First-principles data

When RbKBi2F8 (C2/m) is calculated with HSE06+BSE, the binding energy of the lowest direct exciton is 1.523 eV, the energy of the lowest bright exciton is 4.631 eV and the refractive index at 589 nm with excitons is 1.784.

When orthorhombic SiS2 (Ibam) is calculated with r2SCAN+rVV10, the hole mass (along c) is 1.2 m_e, the hole mass (along a) is 1.4 m_e and the hole mass (along b) is 7.9 m_e.